At the PBE+D3(BJ) level, rhombohedral SbAlSe2Te in R3m shows a volume of the conventional unit cell (hexagonal axes) of 379.9 Å³ and a number of formula units Z of 3.
According to r2SCAN meta-GGA, tetragonal AcCoC2 in P41 has a volume of the conventional unit cell (16 atoms) of 232.5 Å³.
At the DFT (PBEsol) level, tetragonal BAl2P2As in I-4m2 shows a volume of the conventional unit cell (12 atoms) of 215.4 Å³ and a volume per atom of 17.95 Å³.
According to DFT (PBEsol), rhombohedral Rb2K2BeAsP in R3m has a unit cell volume (hexagonal axes) of 721.5 Å³ and a number of atoms in the cell of 21.
At the r2SCAN meta-GGA level, hexagonal ScNiZn in P-62m shows a conventional cell volume (Z = 3) of 138.0 Å³.
According to r2SCAN meta-GGA, hexagonal HfFeAl in P-62m has a conventional cell volume of 142.7 Å³ and a number of formula units Z of 3.
According to r2SCAN meta-GGA, monoclinic Sb2S3 (antimony(III) sulfide) in C2/m has a conventional cell volume of 269.7 Å³ and a number of atoms in the cell of 10.
According to DFT (PBEsol), cubic PdZnBi in F-43m has a cell volume V of 249.7 Å³ and a number of formula units Z of 4.